CaMg15 (No. 187) by r2SCAN -> G 18.7 GPa, Young's modulus E 48.0 GPa, Poisson ratio (ν) 0.28, volumetric mass density 1.77 g/cm3, bulk modulus −V(∂P/∂V) 37.0 GPa, universal anisotropy 0.35
Ni5Zn (P63/mcm) by r2SCAN -> ΔH_f -0.05 eV atom⁻¹
Sn4SbSe7 (No. 8) by r2SCAN+rVV10 -> mean Bader charge on tin atoms 1.08 e, mean Bader charge on antimony atoms 1.01 e, mean Bader charge on selenium atoms -0.76 e
TaNb2B4 (No. 71) by r2SCAN -> tantalum electric field gradient (V_zz) -11.8 ×10²¹ V/m², quadrupole asymmetry parameter for tantalum 0.86, modulus of the tantalum nuclear quadrupole coupling e²Qq/h 905 MHz, highest NQR transition frequency for Ta 179 MHz, niobium electric field gradient (V_zz) -2.24 ×10²¹ V/m², quadrupole asymmetry parameter for niobium 0.31
Hf2ZrN4 (No. 63), (011) face, terminated by N over N, Hf, N, Zr and Hf by r2SCAN -> surface relaxation Δz of the outer N atoms (relative to the slab center, outward positive) -1.88 Å
OsSbSe (P21/c), Cl on Se's site by r2SCAN with HSE06 band edges -> photoluminescence linewidth at room temperature for recombination of a valence-band hole with the defect in charge state 0 0.25 eV
La2RuPd3Ge4 (P-4m2) by r2SCAN -> lanthanum electric field gradient (V_zz) 2.27 ×10²¹ V/m², quadrupole asymmetry parameter for lanthanum 0.89, modulus of the lanthanum nuclear quadrupole coupling e²Qq/h 11.3 MHz, highest NQR transition frequency for La 2.22 MHz, ruthenium electric field gradient (V_zz) -2.78 ×10²¹ V/m², quadrupole asymmetry parameter for ruthenium 0.00
NaInGeSe4 (No. 82) by r2SCAN -> bulk modulus 20 GPa
Ca2LaAgTe4 (No. 10) by r2SCAN+rVV10 -> electron density-of-states effective mass 0.80 m0, N_c at room temperature 1.8e+19 cm⁻³, energy separation to the next conduction band 1.31 eV, hole eff. mass 0.76 m0, valence band DOS mass 1.5 m0, valence-band effective DOS at room temperature 4.8e+19 cm⁻³
Nb2NiRuSn2 (I-42d), B on Sn's site, in the growth that favours it most by r2SCAN with HSE06 band edges (remark: further charges may be stable) -> formation energy (E_F = E_g/2) 3.89 eV
MnCu5Ga2 (No. 123) by r2SCAN -> net spin moment 0.00 Bohr magnetons per atom
C22H8F8 (No. 2), v_C, crystallographic site 2i, (x, y, z) = (0.37, 0.57, 0.68) by DD-RSH-CAM -> ε(0/-1) − E_v 4.09 eV, E_c − ε(0/-1) 0.79 eV, ε(-1/-2) − E_v 4.42 eV, E_c − ε(-1/-2) 0.46 eV
ordered In0.625Ga0.25Al0.125N (No. 156), Hg_In (site 1 of 5), site fraction 1/20 by HSE06 (remark: doubtful: a missing or small moment may come from starting with too little spin, or none) -> calculated energy separation between the highest filled and lowest empty states 0.000 eV
Sr2Ca2Bi2O (No. 139), calculated at 300 K by r2SCAN+rVV10 -> force from third-order IFCs as % of that from second-order IFCs at classical thermal displacements 16, percentage contribution of four-phonon processes to the scattering of heat-carrying phonons 15, percentage contribution of tunneling to thermal conductivity 4
NaCN (sodium cyanide) (No. 160) by BEEF-vdW (remark: doubtful) -> m_h* (harmonic average over directions) 6.822 m0
titanium dioxide-B by r2SCAN -> electron–LO-phonon coupling constant α_e 2.88, binding energy of the electron polaron 287 meV, electron polaron effective mass 4.9 m0, valence-band Fröhlich constant 4.46, mean energy of the longitudinal polar phonons 96 meV